Simulation summary

At the r2SCAN level, Ta2NbB2 (#65) shows a volume of the conventional unit cell of 127.3 Å³, a number of atoms in the cell of 10 and a volume per atom of 12.73 Å³.

At the PBEsol level, CuAu5Ga2 (#139) shows a cell volume V of 257.1 Å³ and a number of formula units Z of 2.

According to AM05+U, Ba2MnSnO6 (#164) has a conventional cell volume of 154.4 Å³ and a number of formula units Z of 1.

According to rev-vdW-DF2, H4CdO2F2 (C2/m) has a volume of the conventional unit cell (Z = 2) of 179.6 Å³.